Computed values

Calculations on tetragonal Heusler Rh₂FeSn with BLYP yield a total magnetic moment of 3.91 μB/formula unit. With r2SCAN meta-GGA, we obtain for BiTh₂N₂ [I4/mmm] a total magnetic moment of 0.00 μB/formula unit. With r2SCAN meta-GGA, we obtain for Li3Mn4CoNi4Ge4 [P-43m] a total magnetic moment of 18.00 μB/formula unit. With r²SCAN+rVV10, we obtain for Bi₂SnS₄ [R3̄m] a total magnetic moment of 0.00 μB/formula unit. Calculations on YbVO4 [I41/amd] with rev-vdW-DF2 yield a total magnetic moment of 1.00 μB/formula unit. Calculations on Ru₂Nb₃O₁₀ [P4₂/mnm] with r2SCAN meta-GGA (remark: the magnetic order is undecided) yield a total magnetic moment of 1.00 μB/formula unit. With HSE06 hybrid DFT, we obtain for Ca₆SiN₂Se [Cmmm] a total magnetic moment of 0.00 μB/formula unit. With SCAN, we obtain for NaCl-type thulium mononitride (remark: other calculations of this phase find no net moment) a total magnetic moment of 1.99 μB/formula unit. With r²SCAN+U, we obtain for Pu₂HCl₃ [C2/m] a total magnetic moment of 0.00 μB/formula unit. With vdW-DF-C09, we obtain for Ti₂AgAl₃ [P6₃/mmc] (remark: another spin order may be lower) a total magnetic moment of 0.87 μB/formula unit. With vdW-DF-cx, we obtain for C38-type manganese aluminum germanide a total magnetic moment of 2.07 μB/formula unit. Calculations on Co2Ir [Pnma] with DFT (PBE) yield a total magnetic moment of 3.28 μB/formula unit. With r2SCAN meta-GGA, we obtain for ZrCu₄Si₂ [P4₂/mnm] a total magnetic moment of 0.00 μB/formula unit. Calculations on Sr2UCu2S5 [C2/m] with DFT (PBEsol) yield a total magnetic moment of 2.0 μB/formula unit. Calculations on Ru₃Ge₇ [Im3̄m] with r2SCAN meta-GGA yield a total magnetic moment of 0.00 μB/formula unit. With r2SCAN meta-GGA, we obtain for Cr₂CoGa [Pmma] (remark: the magnetic order is undecided) a total magnetic moment of 0.00 μB/formula unit. Calculations on BiNi₂AlO₆ [C2] with r²SCAN+U+rVV10 yield a total magnetic moment of 0.00 μB/formula unit. With vdW-DF-cx, we obtain for rhombohedral LaFeO3 [R-3c] (remark: other calculations of this phase find no net moment) a total magnetic moment of 2.92 μB/formula unit. Calculations on Mn4Co4GeSi3 [Pm] with r2SCAN meta-GGA yield a total magnetic moment of 15.94 μB/formula unit. With r2SCAN meta-GGA, we obtain for TiVGeSi₃ [P3₁12] a total magnetic moment of 0.00 μB/formula unit. With r2SCAN meta-GGA, we obtain for Ba2YNbO6 [Fm-3m] a total magnetic moment of 0.00 μB/formula unit. With r2SCAN meta-GGA, we obtain for PtAg₃ [Pm3̄m] a total magnetic moment of 0.00 μB/formula unit. With v2-sregTM, we obtain for CoNi₇B₄ [Amm2] (remark: another spin order may be lower) a total magnetic moment of 1.10 μB/formula unit. Calculations on TaMoFe₄ [P3̄m1] with DFT (PBEsol) (remark: doubtful) yield a total magnetic moment of 1.63 μB/formula unit. With r2SCAN meta-GGA, we obtain for CrNb₄Te₄ [I4/m] a total magnetic moment of 0.00 μB/formula unit. Calculations on Cs₂RbNiF₅ [P4/mbm] with PBE+U (remark: another spin order may be lower) yield a total magnetic moment of 2.00 μB/formula unit. With r²SCAN+rVV10, we obtain for LuYBr₆ [Amm2] a total magnetic moment of 0.00 μB/formula unit. Calculations on Gd2OSe2 [Pnma] with r2SCAN meta-GGA yield a total magnetic moment of 0.00 μB/formula unit. With r2SCAN meta-GGA, we obtain for Ti₆PdSn [Pm3̄] (remark: the magnetic order is undecided) a total magnetic moment of 0.50 μB/formula unit. With WC, we obtain for Na₂FeBr₄ [Cmmm] (remark: other calculations of this phase find no net moment) a total magnetic moment of 4.00 μB/formula unit. Calculations on nitratine (nitrate of soda) [R3̄c] with HSE06 hybrid DFT yield a total magnetic moment of 0.00 μB/formula unit. With r2SCAN meta-GGA, we obtain for Sr₂ZnI₆ [P1̄] a total magnetic moment of 0.00 μB/formula unit.